First-principles data

compound, symmetry, functional, unit-cell volume (8 atoms) [Å³]
K2NaNpSe4, P2/m, r2SCAN+rVV10, 231.0